| formula | space group | theory | cell volume V [Å³] | number of atoms in the cell | volume per atom [Å³] |
|---|---|---|---|---|---|
| GaCa₂AgTe₄ | I4̄2m | r2SCAN | 597.7 | 16 | 37.36 |